Computed values

We ran r2SCAN+U+rVV10 on Cr(NH3)3Br3 in #2 and found that its effective electron mass at 14° to the [1−10] direction is 3.0 m0 and its effective electron mass at 6° to the [10−1] direction is 8.9 m0.
When Ba3PdBi2 in Pnma is calculated with r2SCAN+rVV10, the c-axis electron effective mass is 0.43 m0, the electron mass parallel to the b-axis is 0.47 m0 and the electron effective mass along a is 0.77 m0.
We ran r2SCAN+rVV10 on Ba2MgHfSe5 in #36 and found that its electron effective mass along a is 0.21 m0, its c-axis electron effective mass is 1.0 m0 and its electron mass parallel to the b-axis is 4.0 m0.
We ran r²SCAN on Li2PtCl4 in #123 and found that its m_e* in the ab plane is 0.52 m0 and its c-axis electron effective mass is 4.8 m0.
When KAu(N3)4 in #15 is calculated with r²SCAN, the effective electron mass at 10° to the [101] direction is 2.0 m0, the electron mass parallel to the b-axis is 4.1 m0 and the m_e* at 24° from c is 18 m0.
When BaCa(SeO4)2 in R-3 is calculated with r²SCAN, the m_e* in the ab plane is 0.57 m0 and the c-axis electron effective mass is 0.64 m0.
When Nb2RhIrSn2 in #6 is calculated with r²SCAN, the electron mass parallel to the b-axis is 0.26 m0 and the effective mass of electrons in the plane perpendicular to that direction is 0.27 m0.
When AgP2O6 in #63 is calculated with r²SCAN, the electron effective mass along a is 1.6 m0 and the electron mass parallel to the b-axis is 3.6 m0.
When SiH2Br6 in C2/c is calculated with r2SCAN+rVV10, the electron effective mass in a direction tilted 30 degrees from the perpendicular to the ab plane is 0.64 m0, the electron mass parallel to the b-axis is 1.3 m0 and the effective electron mass at 12° to the [10−1] direction is 1.4 m0.
When C27H29NO6S in P1 is calculated with r2SCAN+rVV10, the electron effective mass along a is 2.4 m0.
We ran r2SCAN+rVV10 on CsAgB2Br8 in #147 and found that its m_e* in the ab plane is 0.52 m0 and its c-axis electron effective mass is 0.48 m0.
We ran r²SCAN on Ba2NbN3 in #15 and found that its electron effective mass m* parallel to the reciprocal axis a* is 0.67 m0, its c-axis electron effective mass is 1.1 m0 and its electron mass parallel to the b-axis is 1.3 m0.
When wurtzite-stannite copper cadmium germanium selenide is calculated with r²SCAN, the c-axis electron effective mass is 0.064 m0, the electron effective mass along a is 0.066 m0 and the electron mass parallel to the b-axis is 0.069 m0.
When TlInSn2Br6 in #146 is calculated with r2SCAN+rVV10, the m_e* in the ab plane is 0.83 m0 and the c-axis electron effective mass is 0.94 m0.
When Ag2Al2Se3S in C2 is calculated with r²SCAN, the electron effective mass at 6° from the normal to the bc plane is 0.19 m0, the electron mass parallel to the b-axis is 0.20 m0 and the m_e* at 6° from c is 0.20 m0.
When CsPt(HF2)F4 in #5 is calculated with r²SCAN, the c-axis electron effective mass is 2.8 m0 and the electron mass parallel to the b-axis is 33 m0.